Computed values

orthorhombic Te (tellurium) (Pnnm, orthorhombic)
functional: r2SCAN+rVV10
Fermi-level density of states g(E_F) in the presence of SOC: 0.43 per eV per atom

orthorhombic TiCu4Zn (Pmmm, orthorhombic)
functional: r²SCAN
electronic density of states at the Fermi level N(E_F): 0.47 per eV per atom

monoclinic CrSnF4 (C2/c, monoclinic)
functional: r2SCAN+U
Cr 3d orbital occupancy per atom: 4.3
centroid of the occupied Cr 3d PDOS (E_VBM = 0): -1.50 eV
Sn 5s orbital occupancy per atom: 1.9
centroid of the occupied Sn 5s PDOS (E_VBM = 0): -5.09 eV
Sn 5p orbital occupancy per atom: 0.7
centroid of the occupied Sn 5p PDOS (E_VBM = 0): -6.56 eV

beta-beryllium monoxide, (110) slab, terminated by half a plane of Be2O2 over Be
functional: r²SCAN
surface energy: 1.53 J m-2

orthorhombic BaLaNiSe3 (Cmcm, orthorhombic)
functional: r2SCAN+rVV10
ΔE to next VB (same spin): 0.01 eV

hexagonal Pt2SnSb (P-6m2, hexagonal)
functional: r²SCAN
unscreened free-carrier plasma energy ħω_p: 6.29 eV
smallest principal value of unscreened ħω_p: 5.12 eV
lowest bulk plasmon energy: 15.80 eV
LSPR quality factor −ε′/ε″ (λ = 633 nm): 0.39
fraction of incident sunlight absorbed by an opaque specimen: 34 %
fraction of daylight transmitted by a 10-nm-thick film: 23 %

orthorhombic Pt2NiGe (Fmmm, orthorhombic)
functional: HSE06+SOC
intrinsic S_cc(300 K): 27 μV K⁻¹
intrinsic S_cc(600 K): 47 μV K⁻¹
intrinsic S_cc(900 K): 49 μV K⁻¹

monoclinic NiPd2O2(SeO4) (C2/c, monoclinic)
functional: r2SCAN+U
O 2p orbital occupancy per atom: 4.8
centroid of the occupied O 2p PDOS (E_VBM = 0): -4.01 eV

cubic RuRhAl2 (Fm-3m, cubic), neutral Al-on-Rh antisite defect, 32-atom cell, from the pure elements
functional: HSE06
remark: doubtful: it includes the strain energy of another functional's geometry
formation energy: 1.85 eV

monoclinic zirconium(IV) oxide (P21/c, monoclinic), Ti substitutional on Zr adjacent to a vacancy on the Zr sublattice
functional: HSE06
remark: the host may rearrange around Ti_Zr–v_Zr(-2); Ti_Zr–v_Zr can rearrange into a lower defect
metastable (1-/2-) level relative to the valence band maximum: 1.86 eV
metastable (1-/2-) level's depth below the conduction band minimum: 3.35 eV
metastable (2-/3-) level relative to the valence band maximum: 2.32 eV
metastable (2-/3-) level's depth below the conduction band minimum: 2.89 eV

triclinic CuInAs2O4BrF (P-1, triclinic)
functional: HSE06
calculated minimum direct energy gap: 3.14 eV
calculated E_gap with SO coupling: 3.10 eV

CsTbTe4 (P4/nbm)
functional: r2SCAN+rVV10 shifted to the HSE06 gap
remark: 4f levels left out
calculated absorption onset relative to the band gap: 1.24 eV
direct absorption edge (α = 10 μm⁻¹): 2.02 eV
direct absorption coefficient at 589 nm: 11 per μm
η_max of an ideal 0.5 μm thick solar cell (direct transitions only): 5.8 %

Pd4Pt3Ga (C2/m)
functional: r²SCAN
real part of the dielectric function at 633 nm: -14
dielectric loss factor ε″ at 633 nm wavelength: 22

hexagonal ZnWN2 (P63mc, hexagonal), Ta substitutional on W, 1 in 8
functional: SG4
density of states within about 0.4 eV of the Fermi energy: 0.085 states/eV per atom

Sc2InN3 (Pmmn), (010) surface, 6.8 Å film
functional: PBEsol
CBM depth below vacuum: 2.89 eV

monoclinic SnPtS2TeSe (C2/m, monoclinic), -1.2% uniaxial strain along [010]
functional: r2SCAN+D3(BJ)
a: 11.96 angstrom
unit cell dimension b: 7.463 angstrom
lattice constant c: 8.588 angstrom
ρ: 6.713 g/cm3
mean nearest-neighbour distance: 2.498 angstrom
shortest center-to-vertex distance in the S coordination polyhedron: 2.398 angstrom

orthorhombic Ac4GaN5 (Cmc21, orthorhombic), (100) slab, against: water
functional: band alignment (HSE06, as a correction to r2SCAN+rVV10)
remark: about 0.8 eV more on a face of like energy
VBM offset below the O₂/H₂O redox level at pH 7 (HSE06): -2.58 eV
min(HER margin, OER margin) at pH = 7 from HSE06: -2.58 eV

triclinic K2NbBrCl6 (P1, triclinic)
functional: HSE06
calculated bandgap: 1.66 eV

tetragonal Mg2HgCdSe4 (I-42m, tetragonal)
functional: r²SCAN
remark: signs depend on the cell's orientation
second-order NLO tensor element d14: -22.6 pm/V

triclinic MgNiCo5O12 (P1, triclinic)
functional: r2SCAN+U+rVV10
zz component of the Mg electric-field-gradient tensor in its principal axis system: -0.84 ×10²¹ V/m²
Mg quadrupolar asymmetry parameter η_Q: 0.03
absolute value of the nuclear quadrupole coupling constant of magnesium: 4.02 MHz
frequency of the uppermost Mg NQR line: 1.21 MHz
zz component of the Ni electric-field-gradient tensor in its principal axis system: -1.78 ×10²¹ V/m²
Ni quadrupolar asymmetry parameter η_Q: 0.05

rhombohedral Mg2RhCu3 (R-3m, rhombohedral), (21-31) slab
functional: r²SCAN
surface energy: 1.53 J m-2

monoclinic CsHgAsS3 (P21/c, monoclinic)
functional: r2SCAN+rVV10
formation energy from the elements: -0.64 eV per atom

monoclinic BaSrMgSi2O7 (P21, monoclinic), F substitutional on O, site 2a at 0.24 0.69 0.13, in the growth that favours it most
functional: r2SCAN with HSE06 band edges
midgap formation energy: 0.04 eV

tetragonal LaIr2Zn2 (P4/mmm, tetragonal)
functional: r²SCAN
unscreened free-carrier plasma energy ħω_p: 4.09 eV
smallest principal value of unscreened ħω_p: 3.64 eV
lowest bulk plasmon energy: 13.16 eV
LSPR quality factor −ε′/ε″ (λ = 633 nm): 0.27
fraction of incident sunlight absorbed by an opaque specimen: 40 %
fraction of daylight transmitted by a 10-nm-thick film: 22 %